DFT results

1. monoclinic YTaO4(001) on top of cubic ZnSe(110): r2SCAN+rVV10 ideal work of separation (W_sep) 0.74 J m-2, closest atomic contact across the interface 1.98 Å, dipole potential step across the interface 0.05 eV
2. C16H8N2 in P-1, at 2 GPa: r2SCANh theoretical Eg^dir 2.018 eV
3. CdBeS2 in Pna21: r²SCAN electron polaron coupling constant α 0.738, electron polaron binding energy 33 meV, polaron-renormalized electron effective mass 0.33 m_e, αh 1.33, binding energy E_pol of a hole polaron 59 meV, mean longitudinal optical phonon energy 44 meV
4. Y2PdCu in P4/mmm: r²SCAN resistivity–mean free path product along the worst axis 11.1 ×10⁻¹⁶ Ω m²
5. Nb4B3C2 in Cmcm: r²SCAN E_form -0.76 eV per atom
6. CrCo4Ga3 in P4/mmm: r²SCAN magnetic moment 0.49 μ_B/atom; vs observed: CoCr0.25Ga0.75 (alloy): saturation moment per atom 0.35 μB (0 K, quenched, bulk magnetic measurements)
7. CHKN2 in P212121, (001) surface, ending in H over CNH, from the bulk band edges: HSE06 E_vac − E_CBM 0.20 eV
8. LiIn(SeO4)2 in C2/m: r²SCAN energy offset between the first and second valence bands 0.25 eV